monoclinic Cs2NpO10S2 (space group P21/c, #14) by r2SCAN+U -> saturation magnetization 0.043 T
cubic K3Sb, V(Sb) by r2SCAN+rVV10 with HSE06 band edges -> no-phonon line energy for electron trapping by the defect in charge state +2 0.78 eV, E_rel (e⁻ capture at q = +2) 0.29 eV, average phonon energy ⟨ħω⟩ for electron trapping at a defect of charge +2 14 meV, lower bound to the Huang-Rhys S factor for electron capture at a centre in charge state +2 20.8, classical ΔEb for nonradiative electron capture at charge +2 0.20 eV, luminescence peak if a centre of charge +2 captures an electron radiatively 0.49 eV